First-principles data

crystal; symmetry; lab value; functional; computed energy gap [eV]
PbIn; Fddd; PbIn (phase not stated): band gap = 0 eV (a metal, no gap); DFT-HSE06; 0.00
AgAuIn2O4; P-6m2; -; DFT-HSE06; 0.73
Zn16PbGe15Sb32; P-4; -; HSEsol; 0.57
MgMn2Fe2P4O16; Pm; -; DFT-HSE06; 0.05
Pu3ScRb4Se8; R-3m; -; r2SCAN+rVV10; 0.75
Sc2H2IBr3; P3m1; -; HISS; 3.39
ZnTa8; I4/mmm; -; DFT-r2SCAN; 0.00
K4La3PaS8; R-3m; -; DFT-HSE06; 0.00